Calculated properties

compound & space group & functional & result \\
\hline
orthorhombic Au3Cu intermetallic & Cmmm & PET-OMat-S (machine-learned potential) & cell volume 131.4 Å³; number of atoms in the cell 8; volume per atom 16.42 Å³ \\
rhombohedral Hf4TlInPbB2N & R3m & DFT (r2SCAN) & cell volume (hexagonal axes) 515.4 Å³; number of formula units Z 3; volume per atom 17.18 Å³ \\